Simulation summary

| crystal | space group | functional | result |
|---|---|---|---|
| HfRhCu$_2$ | I4/mmm | r2SCAN meta-GGA | (ρλ)_max (worst transport axis) 20.3 ×10⁻¹⁶ Ω m² |
| NbMn$_2$Pd$_8$ | C2/m | r2SCAN meta-GGA | (ρλ)_max (worst transport axis) 33.8 ×10⁻¹⁶ Ω m² |
| YHf$_3$Rh$_4$ | R$\bar{3}$m | r2SCAN meta-GGA | (ρλ)_max (worst transport axis) 23.5 ×10⁻¹⁶ Ω m² |
| Pd$_6$Pt$_3$Ga | P2$_1$/m | r2SCAN meta-GGA | (ρλ)_max (worst transport axis) 13.1 ×10⁻¹⁶ Ω m² |
| Nb$_{14}$WRh | Cmmm | r2SCAN meta-GGA | (ρλ)_max (worst transport axis) 10.4 ×10⁻¹⁶ Ω m² |
| La$_3$U$_2$Tc$_4$ | C2/m | r2SCAN meta-GGA | (ρλ)_max (worst transport axis) 34.8 ×10⁻¹⁶ Ω m² |
| Zr$_3$PdPt$_2$ZnGa$_2$ | Amm2 | r2SCAN meta-GGA | (ρλ)_max (worst transport axis) 155 ×10⁻¹⁶ Ω m² |
| Sc4RhPd2Au | R-3m | r2SCAN meta-GGA | (ρλ)_max (worst transport axis) 10.6 ×10⁻¹⁶ Ω m² |
| Mn$_2$FeO$_4$ | C2/m | r²SCAN+U | (ρλ)_max (worst transport axis) 229 ×10⁻¹⁶ Ω m²; current spin polarization 100 % |
| MgRhIr$_2$ | Imm2 | r2SCAN meta-GGA | (ρλ)_max (worst transport axis) 19.6 ×10⁻¹⁶ Ω m² |
| Ca$_2$Au$_4$Zn$_3$In | P$\bar{4}$m2 | r2SCAN meta-GGA | (ρλ)_max (worst transport axis) 29.0 ×10⁻¹⁶ Ω m² |
| Ti$_3$NbS$_8$ | R$\bar{3}$m | r²SCAN+rVV10 | (ρλ)_max (worst transport axis) 86.0 ×10⁻¹⁶ Ω m² |
| Sc$_3$ZrC$_2$Se$_2$ | P3m1 | r2SCAN meta-GGA | (ρλ)_max (worst transport axis) 338 ×10⁻¹⁶ Ω m² |
| Pd$_9$PtZn$_2$ | P4/mmm | r2SCAN meta-GGA | (ρλ)_max (worst transport axis) 14.2 ×10⁻¹⁶ Ω m² |
| Th6PSe3S2 | C2/m | r²SCAN+rVV10 | (ρλ)_max (worst transport axis) 18.6 ×10⁻¹⁶ Ω m² |
| RhIrO$_4$ | Cmmm | r2SCAN meta-GGA | (ρλ)_max (worst transport axis) 20.0 ×10⁻¹⁶ Ω m² |